Simulation summary

cesium cerium nickel sulfide (CsCeNiS<sub>3</sub>) (Cmcm) by r2SCAN+rVV10 -> 5p orbital population per Cs atom (occupied states) 6.0, centre of gravity of the occupied Cs 5p states with respect to the top of the valence band -8.44 eV, 5d orbital population per Ce atom (occupied states) 2.2, 4f orbital population per Ce atom (occupied states) 1.1, centre of gravity of the occupied Ce 4f states with respect to the top of the valence band -1.06 eV, 3d orbital population per Ni atom (occupied states) 8.6
Ti<sub>13</sub>In<sub>3</sub> intermetallic (Amm2) by DFT (r2SCAN) -> 3d orbital population per Ti atom (occupied states) 2.9, DOS-weighted average of E − E<sub>F</sub> over occupied Ti 3d states -1.10 eV, 5s orbital population per In atom (occupied states) 1.2, DOS-weighted average of E − E<sub>F</sub> over occupied In 5s states -6.10 eV, 5p orbital population per In atom (occupied states) 2.7, DOS-weighted average of E − E<sub>F</sub> over occupied In 5p states -2.57 eV
RuPd4Al5 (P4/mmm) by DFT (r2SCAN) -> 4d orbital population per Ru atom (occupied states) 7.7, DOS-weighted average of E − E<sub>F</sub> over occupied Ru 4d states -2.51 eV, 4d orbital population per Pd atom (occupied states) 9.4, DOS-weighted average of E − E<sub>F</sub> over occupied Pd 4d states -4.12 eV, 3p orbital population per Al atom (occupied states) 2.1, DOS-weighted average of E − E<sub>F</sub> over occupied Al 3p states -4.31 eV
LaCuGaAl<sub>2</sub> intermetallic (Imm2) by DFT (r2SCAN) -> 5d orbital population per La atom (occupied states) 2.4, DOS-weighted average of E − E<sub>F</sub> over occupied La 5d states -2.16 eV, 4f orbital population per La atom (occupied states) 0.1, DOS-weighted average of E − E<sub>F</sub> over occupied La 4f states -1.67 eV, 3d orbital population per Cu atom (occupied states) 9.7, DOS-weighted average of E − E<sub>F</sub> over occupied Cu 3d states -3.53 eV
hexagonal Laves phase Os<sub>2</sub>Tb by DFT (r2SCAN) -> 5d orbital population per Tb atom (occupied states) 2.2, DOS-weighted average of E − E<sub>F</sub> over occupied Tb 5d states -2.73 eV, 5d orbital population per Os atom (occupied states) 6.9, DOS-weighted average of E − E<sub>F</sub> over occupied Os 5d states -2.98 eV
C18H12FeN5O3 (P21) by r2SCAN+rVV10 -> 2p orbital population per N atom (occupied states) 3.4, centre of gravity of the occupied N 2p states with respect to the top of the valence band -5.68 eV, 1s orbital population per H atom (occupied states) 0.6, centre of gravity of the occupied H 1s states with respect to the top of the valence band -6.50 eV
CsF<sub>8</sub>H<sub>2</sub>Tc (P-1) by DFT (r2SCAN) -> 2p orbital population per F atom (occupied states) 5.5, centre of gravity of the occupied F 2p states with respect to the top of the valence band -3.89 eV
Ga<sub>5</sub>AlSn intermetallic (P4/mmm) by DFT (r2SCAN) -> 4s orbital population per Ga atom (occupied states) 1.2, DOS-weighted average of E − E<sub>F</sub> over occupied Ga 4s states -5.45 eV, 4p orbital population per Ga atom (occupied states) 1.9, DOS-weighted average of E − E<sub>F</sub> over occupied Ga 4p states -4.34 eV, 3p orbital population per Al atom (occupied states) 1.8, DOS-weighted average of E − E<sub>F</sub> over occupied Al 3p states -5.00 eV
cesium thallium neptunium selenide (Cs<sub>3</sub>TlNp<sub>2</sub>Se<sub>6</sub>) (C2/m) by r2SCAN+rVV10 -> 5f orbital population per Np atom (occupied states) 3.9, centre of gravity of the occupied Np 5f states with respect to the top of the valence band -1.21 eV, 4p orbital population per Se atom (occupied states) 4.7, centre of gravity of the occupied Se 4p states with respect to the top of the valence band -2.01 eV
Na4MnSbO6 (P1) by r2SCAN+U -> 2p orbital population per O atom (occupied states) 5.2, centre of gravity of the occupied O 2p states with respect to the top of the valence band -3.02 eV
sodium cerium copper chloride (Na<sub>2</sub>CeCuCl<sub>8</sub>) (P-1) by r2SCAN+U+rVV10 -> 5d orbital population per Ce atom (occupied states) 1.9, 4f orbital population per Ce atom (occupied states) 1.0, centre of gravity of the occupied Ce 4f states with respect to the top of the valence band -1.30 eV, 3d orbital population per Cu atom (occupied states) 9.3, centre of gravity of the occupied Cu 3d states with respect to the top of the valence band -3.33 eV, 3p orbital population per Cl atom (occupied states) 5.5
Y<sub>2</sub>In<sub>3</sub>Al<sub>3</sub> intermetallic (Pmmm) by DFT (r2SCAN) -> 4d orbital population per Y atom (occupied states) 2.5, DOS-weighted average of E − E<sub>F</sub> over occupied Y 4d states -2.38 eV, 5s orbital population per In atom (occupied states) 1.0, DOS-weighted average of E − E<sub>F</sub> over occupied In 5s states -5.96 eV, 5p orbital population per In atom (occupied states) 2.0, DOS-weighted average of E − E<sub>F</sub> over occupied In 5p states -3.34 eV